PBEsol predicts that rhombohedral ordered AlP$_{0.4}$As$_{0.6}$ (space group R3m) has a conventional cell volume (hexagonal axes) of 657.2 Å³, a number of atoms in the cell of 30 and a volume per atom of 21.91 Å³.

rMS-RPBEl gives MoPt3 (space group I4/mmm) a volume of the unit cell (Z = 2) of 119.5 Å³ and a volume per atom of 14.94 Å³.

HSE06 gives hexagonal AsCaCu (space group P$\bar{6}$m2) a unit cell volume of 61.45 Å³, a number of atoms in the cell of 3 and a volume per atom of 20.48 Å³.

rev-vdW-DF2 gives rhombohedral iron(II) chloride (space group R$\bar{3}$m) a conventional cell volume (hexagonal axes, Z = 3) of 183.0 Å³ and a volume per atom of 20.33 Å³.

HSEsol predicts that tetragonal AlNiRh$_{2}$ (space group P4/mmm) has a cell volume V of 49.08 Å³ and a number of formula units Z of 1.

r²SCAN gives Hg2InNbO6 (space group R-3) a unit-cell volume (hexagonal axes, 30 atoms) of 384.6 Å³.

PBEsol predicts that hexagonal CMo$_{2}$Ta (space group P6$_{3}$/mmc) has a unit-cell volume of 110.4 Å³ and a number of atoms in the cell of 8.

PBEsol predicts that tetragonal Ge$_{4}$PbSn (space group I$\bar{4}$m2) has a unit cell volume of 330.4 Å³ and a number of atoms in the cell of 12.

r²SCAN predicts that monoclinic Cu$_{3}$GaO$_{6}$ (space group C2/m) has a cell volume of 203.6 Å³, a number of formula units Z of 2 and a volume per atom of 10.18 Å³.

MACE-MPA-0 (machine-learned potential) gives AlInSi2O7 (space group C2) a conventional cell volume of 242.6 Å³ and a number of formula units Z of 2.

r²SCAN gives monoclinic NbO$_{6}$PrRa$_{2}$ (space group C2/m) a volume of the unit cell of 332.4 Å³ and a number of formula units Z of 2.

PBE gives CoWOF6 (space group Cm) a volume of the unit cell of 278.6 Å³ and a number of formula units Z of 2.